hybrid DFT (HSE06) gives Sn3WO6 (space group R-3) (remark: the crystal is unstable) an O2 release energy of 3.65 eV per molecule.